compound & symmetry & case & functional & result \\
\hline
KBC & P-6m2 & - & PBEsol+D3(BJ) & minimum optical phonon frequency ω$_{min}$ at the Γ point (imaginary modes negative) 174.7 cm-1 \\
GaPtHfLi & F$\bar{4}$3m, No. 216 & - & HSE06 & minimum optical phonon frequency ω$_{min}$ at the Γ point (imaginary modes negative) 156.3 cm-1 \\
SnNa$_2$GeCl$_6$ & R3, No. 146 & -1% uniaxial strain along [1-100] & r2SCAN & minimum optical phonon frequency ω$_{min}$ at the Γ point (imaginary modes negative) 41.59 cm-1; average high-frequency dielectric constant 2.829; n$_∞$ (orientational average) 1.682 \\
Ti2Ru2C3 & C2/m & - & PBEsol & minimum optical phonon frequency ω$_{min}$ at the Γ point (imaginary modes negative) 170.6 cm-1 \\
In$_2$RaBr$_6$ & R3, No. 146 & - & r²SCAN+D3(BJ) & minimum optical phonon frequency ω$_{min}$ at the Γ point (imaginary modes negative) 21.85 cm-1 \\
Zn$_3$Ca$_2$STe$_4$ & R3m, No. 160 & - & r2SCAN & minimum optical phonon frequency ω$_{min}$ at the Γ point (imaginary modes negative) 16.92 cm-1; average high-frequency dielectric constant 6.060; n$_∞$ (orientational average) 2.462 \\
CrFeCoPb & F-43m & on the lattice of CrFeCoGe & PBEsol & minimum optical phonon frequency ω$_{min}$ at the Γ point (imaginary modes negative) 255.9 cm-1 \\
MgCaSeS & Amm2, No. 38 & -1.2% uniaxial strain along [010] & r2SCAN & minimum optical phonon frequency ω$_{min}$ at the Γ point (imaginary modes negative) -115.4 cm-1 \\
IrRu$_5$CrTi & Amm2, No. 38 & at 12 GPa & PET-OMat-S (machine-learned potential) & minimum optical phonon frequency ω$_{min}$ at the Γ point (imaginary modes negative) 108.4 cm-1 \\
CsCdTlCl6 & P312 & +0.75% biaxial strain in the (0001) plane & r2SCAN & minimum optical phonon frequency ω$_{min}$ at the Γ point (imaginary modes negative) 43.39 cm-1; average high-frequency dielectric constant 2.759; n$_∞$ (orientational average) 1.661 \\
ordered Sc$_{0.5}$In$_{0.5}$N & C2/m, No. 12 & - & PBEsol & minimum optical phonon frequency ω$_{min}$ at the Γ point (imaginary modes negative) 124.1 cm-1; average high-frequency dielectric constant 9.524; n$_∞$ (orientational average) 3.086 \\
CuV2O6 & P-1 & +1% uniaxial strain along [001], other dimensions held & PBEsol & minimum optical phonon frequency ω$_{min}$ at the Γ point (imaginary modes negative) 98.29 cm-1 \\
WLuN$_3$ & Ama2, No. 40 & - & PET-OMAD-S (machine-learned potential) & minimum optical phonon frequency ω$_{min}$ at the Γ point (imaginary modes negative) 68.41 cm-1 \\
β-MoSi2 & P6222 & - & r2SCAN & minimum optical phonon frequency ω$_{min}$ at the Γ point (imaginary modes negative) 199.4 cm-1 \\
GaBiSeO$_6$ & P312, No. 149 & on the lattice of BiGaTeO6 & r²SCAN+D3(BJ) & minimum optical phonon frequency ω$_{min}$ at the Γ point (imaginary modes negative) 60.45 cm-1; average high-frequency dielectric constant 5.223; n$_∞$ (orientational average) 2.285; birefringence n$_∥$ − n$_⊥$ relative to the optic axis 0.015 \\
RbLi2SbBr6 & R-3 & - & vdW-DF-cx & minimum optical phonon frequency ω$_{min}$ at the Γ point (imaginary modes negative) 43.66 cm-1 \\
Zn$_4$NiY & R3m, No. 160 & - & r2SCAN & minimum optical phonon frequency ω$_{min}$ at the Γ point (imaginary modes negative) 76.89 cm-1 \\
Cu$_3$MgB & P6$_3$/mmc, No. 194 & - & PET-OMAD-S (machine-learned potential) & minimum optical phonon frequency ω$_{min}$ at the Γ point (imaginary modes negative) -191.9 cm-1 \\
Sc$_2$O & P4/nmm, No. 129 & - & HSE03 & minimum optical phonon frequency ω$_{min}$ at the Γ point (imaginary modes negative) 162.8 cm-1 \\
AlNaTe$_2$ & I$\bar{4}$2d, No. 122 & - & LDA & minimum optical phonon frequency ω$_{min}$ at the Γ point (imaginary modes negative) 33.17 cm-1 \\
Cs2ZrBr5I & I4mm & - & SevenNet-l3i5 (machine-learned potential) & minimum optical phonon frequency ω$_{min}$ at the Γ point (imaginary modes negative) 19.99 cm-1 \\
Y₂LuAlO₆ & R3̄, no. 148 & - & SevenNet-l3i5+D3(BJ) (machine-learned potential) & minimum optical phonon frequency ω$_{min}$ at the Γ point (imaginary modes negative) 123.3 cm-1 \\
VGe$_2$ (vanadium digermanide) & I4/mmm, No. 139 & - & PBEsol & minimum optical phonon frequency ω$_{min}$ at the Γ point (imaginary modes negative) 172.7 cm-1 \\
chalcopyrite CdSiAs2 & I-42d & +3% shear strain between [110] and [001] & MACE-MPA-0 (machine-learned potential) & minimum optical phonon frequency ω$_{min}$ at the Γ point (imaginary modes negative) 44.98 cm-1 \\